Calculated properties

When Co7Ag (space group Fmm2) is calculated with GGA-PBEsol, the largest Ag–ligand distance in the first coordination shell is 2.567 Å.